Computed values

GaAlO3 (space group Pna21), electrons
functional: r2SCAN + SOC
Seebeck coefficient (1e+18 cm⁻³ doping, 900 K): -503 uV/K
Seebeck coefficient (1e+19 cm⁻³ doping, 900 K): -307 uV/K
Seebeck coefficient (1e+20 cm⁻³ doping, 900 K): -132 uV/K